Within r²SCAN, La₂Ba₃Ge₃ (space group P6₃/mcm, No. 193) is found to have a ρ_calc of 5.34 g cm⁻³, a cohesion energy of 3.84 eV per atom and a density of states at the Fermi energy of 0.158 per eV per atom.
Li14Al2Si3 (space group R-3m) was studied in GGA-PBE, where its ρ_calc equals 1.35 g cm⁻³, its energy relative to the most stable decomposition products equals 10 meV per atom, its cohesion energy equals 2.49 eV per atom and its density of states at the Fermi energy equals 0.20 per eV per atom.
orthorhombic NaNH₂ was studied in r²SCAN, where its ρ_calc equals 1.44 g cm⁻³, its energy relative to the most stable decomposition products equals -84 meV per atom and its cohesion energy equals 3.05 eV per atom. In experiments on it, the density is 1.39 g/cm³ (orthorhombic).
Within r2SCAN+U, ThMn₂SiF₄ (space group Cm, No. 8) is found to have a ρ_calc of 5.46 g cm⁻³ and an energy relative to the most stable decomposition products of 456 meV per atom.
Within r2SCAN+rVV10, Al₂K₂As₂O₇ (space group Imm2, No. 44) is found to have a ρ_calc of 2.97 g cm⁻³ and a cohesion energy of 5.04 eV per atom.
MoCr₂O₆ (space group P4₂/mnm, No. 136) was studied in r2SCAN+U+rVV10, where its ρ_calc equals 5.33 g cm⁻³ and its energy relative to the most stable decomposition products equals -12 meV per atom.
La4NiMn3O12 (space group R-3) was studied in r2SCAN+U, where its ρ_calc equals 6.80 g cm⁻³ and its energy relative to the most stable decomposition products equals 2 meV per atom.
Within r²SCAN, Fe2H (space group P-4m2) is found to have a ρ_calc of 7.14 g cm⁻³, an energy relative to the most stable decomposition products of 62 meV per atom, a cohesion energy of 3.83 eV per atom and a density of states at the Fermi energy of 0.26 per eV per atom.
Hf₃Au₃NaO₈ (space group R3̄m, No. 166) was studied in r²SCAN, where its ρ_calc equals 9.39 g cm⁻³, its energy relative to the most stable decomposition products equals 160 meV per atom and its cohesion energy equals 5.90 eV per atom.
Within r²SCAN, ScCa₂P₂F (space group P3̄m1, No. 164) is found to have a ρ_calc of 2.85 g cm⁻³, an energy relative to the most stable decomposition products of 153 meV per atom and a cohesion energy of 4.67 eV per atom.
K2BrCl5 (space group P21/c) was studied in r2SCAN+rVV10, where its ρ_calc equals 2.45 g cm⁻³, its energy relative to the most stable decomposition products equals 12 meV per atom and its cohesion energy equals 2.50 eV per atom.
Within GGA-PBE, BeCuEuSi₂ (space group P4/nmm, No. 129) is found to have a ρ_calc of 5.91 g cm⁻³, an energy relative to the most stable decomposition products of 31 meV per atom, a cohesion energy of 4.05 eV per atom and a density of states at the Fermi energy of 0.43 per eV per atom.
Tl₂Rh₃Lu (space group P3̄m1, No. 164) was studied in r²SCAN, where its ρ_calc equals 13.97 g cm⁻³, its cohesion energy equals 4.54 eV per atom and its density of states at the Fermi energy equals 0.62 per eV per atom.
PtIrAcRa (space group P3m1, No. 156) was studied in GGA-PBEsol, where its ρ_calc equals 12.32 g cm⁻³ and its density of states at the Fermi energy equals 0.30 per eV per atom.
IrPS (space group P2₁3, No. 198) was studied in r²SCAN, where its ρ_calc equals 9.31 g cm⁻³, its energy relative to the most stable decomposition products equals 14 meV per atom and its cohesion energy equals 5.36 eV per atom. Measurements on IrPS (pyrite type) find a density of 9.4 g/cm³ (298 K, X-ray density).
CrKN₂F₄ (space group I4̄m2, No. 119) was studied in r2SCAN+U, where its ρ_calc equals 2.70 g cm⁻³ and its energy relative to the most stable decomposition products equals 218 meV per atom.
Within r²SCAN, Cu₂Li₄Na₃Cl₁₁ (space group P1̄, No. 2) is found to have a ρ_calc of 2.36 g cm⁻³, an energy relative to the most stable decomposition products of 46 meV per atom and a cohesion energy of 3.22 eV per atom.
K₂TeCl₄ (space group P4/mmm, No. 123) was studied in GGA-PBE, where its ρ_calc equals 2.42 g cm⁻³, its energy relative to the most stable decomposition products equals 57 meV per atom and its cohesion energy equals 2.77 eV per atom.
Fe₃LiO₅ (space group P2₁, No. 4) was studied in r²SCAN, where its ρ_calc equals 3.56 g cm⁻³ and its cohesion energy equals 5.00 eV per atom.
NaS₃ (space group C2/c, No. 15) was studied in GGA-PBE, where its ρ_calc equals 1.68 g cm⁻³, its energy relative to the most stable decomposition products equals 24 meV per atom and its cohesion energy equals 2.98 eV per atom.
Within r2SCAN+rVV10, NiKCl₃ (space group Imma, No. 74) is found to have a ρ_calc of 3.14 g cm⁻³, an energy relative to the most stable decomposition products of 29 meV per atom and a cohesion energy of 3.53 eV per atom.
NbVRe2 (space group Fm-3m) was studied in GGA-PBE, where its ρ_calc equals 14.07 g cm⁻³, its energy relative to the most stable decomposition products equals -15 meV per atom, its cohesion energy equals 7.28 eV per atom and its density of states at the Fermi energy equals 0.37 per eV per atom.
Within r²SCAN, AlGdB₄ (space group Cmmm, No. 65) is found to have a ρ_calc of 6.09 g cm⁻³, an energy relative to the most stable decomposition products of 32 meV per atom, a cohesion energy of 5.90 eV per atom and a density of states at the Fermi energy of 0.12 per eV per atom.
Within GGA-PBEsol, Ca₂PBr (space group R3̄m, No. 166) is found to have a ρ_calc of 3.025 g cm⁻³, an average nearest-neighbour interatomic distance of 2.892 Å, a unit-cell parameter a of 4.179 Å, a unit cell dimension c of 20.80 Å and an average distance from the Br site to its 6 nearest neighbors of 3.160 Å.
IrScAs (space group Pnma, No. 62) was studied in GGA-PBE, where its ρ_calc equals 10.34 g cm⁻³, its energy relative to the most stable decomposition products equals 6 meV per atom, its cohesion energy equals 5.76 eV per atom and its density of states at the Fermi energy equals 0.58 per eV per atom.
NiLiO₂ (space group P2/c, No. 13) was studied in r²SCAN, where its ρ_calc equals 4.87 g cm⁻³, its energy relative to the most stable decomposition products equals 6 meV per atom and its cohesion energy equals 4.53 eV per atom. Experimentally, NiLiO2 (R-3m) has a density of 4.8 g/cm³.
Within r2SCAN+rVV10, Ac₂SrTe₃S₃ (space group Pmmn, No. 59) is found to have a ρ_calc of 6.53 g cm⁻³, a cohesion energy of 4.83 eV per atom and a density of states at the Fermi energy of 0.146 per eV per atom.
Within r²SCAN, ZnSi₂S₅ (space group C222, No. 21) is found to have a ρ_calc of 2.64 g cm⁻³, an energy relative to the most stable decomposition products of 32 meV per atom and a cohesion energy of 3.98 eV per atom.
CeCuSn (space group P63mc) was studied in r²SCAN, where its ρ_calc equals 7.34 g cm⁻³, its cohesion energy equals 4.31 eV per atom and its density of states at the Fermi energy equals 0.13 per eV per atom.
HgMgSiS₄ (space group I4̄, No. 82) was studied in r2SCAN+rVV10, where its ρ_calc equals 4.07 g cm⁻³, its energy relative to the most stable decomposition products equals 50 meV per atom and its cohesion energy equals 3.66 eV per atom.
Within r²SCAN, Nd14Ti15O39S12 (space group Pmm2) is found to have a ρ_calc of 5.09 g cm⁻³ and an energy relative to the most stable decomposition products of 20 meV per atom.
ScGaAl2N4 (space group I-4) was studied in GGA-PBEsol, where its ρ_calc equals 4.025 g cm⁻³, its average nearest-neighbour interatomic distance equals 1.929 Å, its unit-cell parameter a equals 4.548 Å, its unit cell dimension c equals 8.964 Å and its average distance from the Sc site to its 4 nearest neighbors equals 2.069 Å.